Computed values

compound & symmetry & theory & result \\
\hline
gold(111) deposited on niobium pentoxide (110) (B-type pentoxide type) & - & r2SCAN+rVV10 with HSE06 band edges & barrier height Φ$_{Bn}$ 1.87 eV \\
Ca$_2$Cu$_2$Ga & #71 & r²SCAN & Ga rms displacement from equilibrium along a, ⟨u_a²⟩^(1/2), at 298 K 0.091 angstrom; RMS atomic displacement (Ga, b axis, 298 K) 0.093 angstrom; rms thermal displacement of Ga atoms parallel to c at 298 K 0.128 angstrom \\